Computed values

Crystal  Symmetry  Method  Result
nickel hexacyanoplatinate (NiPt(CN)₆)  Fm3̄m, cubic  r2SCAN  cell volume 1126 Å³; number of formula units Z 4
Ca₂NiN₂  C2/m, monoclinic  r2SCAN  cell volume (20 atoms) 300.6 Å³